At the DFT-r2SCAN level, CaTiAs in P4/nmm shows a Ti quadrupolar coupling constant CQ (absolute value) of 14.1 MHz, a highest ν_NQR(Ti) of 2.99 MHz, a Vzz(As) of 3.96 ×10²¹ V/m², a η of the EFG at As of 0.13, an As quadrupolar coupling constant CQ (absolute value) of 29.8 MHz and a highest ν_NQR(As) of 14.9 MHz. At the r²SCAN+rVV10 level, ZnSnAs2 in R3m (600 K) shows a κL along a in a single 100 nm grain of 4.4 W/(m·K), a single-grain lattice thermal conductivity κl (b axis, 100 nm grain) of 4.4 W/(m·K) and a single-grain lattice thermal conductivity κl (c axis, 100 nm grain) of 2.4 W/(m·K). At the DFT-r2SCAN level, Sr2ScO4 in I4/mmm shows a magnetic polarization J of 0.11 T and a spin polarization P at the Fermi energy of -100 %. According to DFT-HSE06, CuGeF6 in P-1 has a lowest Γ-point phonon frequency excluding acoustic modes (imaginary reported as negative) of 89.28 1/cm.